DFT results

Calculations on VNi2Ga (Fm-3m) with SevenNet-0 (machine-learned potential) yield a unit cell volume (16 atoms) of 195.2 Å³.
With MACE-MPA-0+D3(BJ) (machine-learned potential), we obtain for Hf$_2$Se$_4$I$_3$Br (No. 1) a unit cell volume of 298.6 Å³ and a number of formula units Z of 1.
Calculations on SnSiO4 (Cmmm) with MACE-MPA-0 (machine-learned potential) yield a unit cell volume of 122.6 Å³, a number of formula units Z of 2 and a volume per atom of 10.21 Å³.
Calculations on BiBaO$_2$Cl (No. 63) with r²SCAN+rVV10 yield a unit cell volume (20 atoms) of 430.3 Å³.
With r2SCAN meta-GGA, we obtain for Sn$_2$Cu$_2$Th (No. 129) a unit cell volume of 207.8 Å³ and a number of atoms in the cell of 10.
Calculations on AlHf$_3$O (No. 221) with DFT (PBE) yield a unit cell volume of 86.05 Å³ and a number of atoms in the cell of 5.
Calculations on yttrium sulfide fluoride (No. 62) with DFT (PBEsol) yield a unit cell volume of 239.9 Å³ and a number of atoms in the cell of 12.
Calculations on ReHfCsN$_4$ (No. 147) with r²SCAN+rVV10 yield a unit cell volume (14 atoms) of 281.5 Å³.
Calculations on KNbF6 (Fm-3m) with vdW-DF yield a unit cell volume (32 atoms) of 750.6 Å³.
With r²SCAN+rVV10, we obtain for lutetium oxysulphate (No. 121) a unit cell volume of 214.6 Å³ and a number of atoms in the cell of 18.
With r2SCAN meta-GGA, we obtain for MnLa$_2$K$_2$O$_5$ (No. 160) a unit cell volume (hexagonal axes, 60 atoms) of 1048 Å³ and a volume per atom of 17.47 Å³.
Calculations on NaRhF6 (R-3, no. 148) with SevenNet-0 (machine-learned potential) yield a unit cell volume (hexagonal axes, Z = 3) of 329.0 Å³.
Calculations on GaTiB (No. 187) with DFT-LDA yield a unit cell volume (3 atoms) of 34.97 Å³ and a volume per atom of 11.66 Å³.
With r²SCAN+rVV10, we obtain for AlZnAsS (No. 31) a unit cell volume (8 atoms) of 167.7 Å³.
Calculations on Hg$_3$MgTe$_4$ (No. 215) with DFT (PBEsol) yield a unit cell volume of 274.6 Å³, a number of formula units Z of 1 and a volume per atom of 34.33 Å³.
Calculations on TaNbC2 (C2/m) with DFT (PBE) yield a unit cell volume of 269.5 Å³ and a number of formula units Z of 6.
Calculations on TiGe$_2$O$_6$ (No. 136) with HSE06 hybrid DFT yield a unit cell volume of 173.3 Å³ and a number of formula units Z of 2.
Calculations on SiGe (No. 187) with SCAN yield a unit cell volume of 170.8 Å³, a number of formula units Z of 4 and a volume per atom of 21.34 Å³.
Calculations on Pb2HfTiO6 (P4/mmm) with MACE-MPA-0+D3(BJ) (machine-learned potential) yield a unit cell volume (10 atoms) of 132.8 Å³ and a volume per atom of 13.28 Å³.
With SevenNet-l3i5 (machine-learned potential), we obtain for ordered Cs$_{0.5}$KNa$_{0.5}$AuAs (No. 6) (remark: doubtful: it relaxed to a cell whose proportions differ from the given one's by over 8%) a unit cell volume of 252.6 Å³ and a number of atoms in the cell of 8.
Calculations on ZnNi$_6$Ti$_5$ (No. 71) with r2SCAN meta-GGA yield a unit cell volume of 316.1 Å³ and a number of formula units Z of 2.
With DFT (PBEsol), we obtain for Pt$_3$Co$_2$La (No. 65) a unit cell volume (Z = 2) of 200.0 Å³ and a volume per atom of 16.66 Å³.
Calculations on MnNi$_4$C$_2$P (No. 140) with DFT (PBE) yield a unit cell volume (Z = 4) of 308.5 Å³ and a volume per atom of 9.640 Å³.
With PBE+U, we obtain for Mn$_3$Mg$_2$O$_8$ (No. 31) a unit cell volume (Z = 2) of 275.1 Å³ and a volume per atom of 10.58 Å³.